## ScCoSi (scandium cobalt silicide) (Pnma, #62)
r2SCAN meta-GGA results
crystallographic density Dx: 5.04 g/cm3
decomposition energy (negative if stable): -58 meV per atom
cohesion energy: 5.26 eV atom⁻¹
DOS at the Fermi level: 0.33 per eV per atom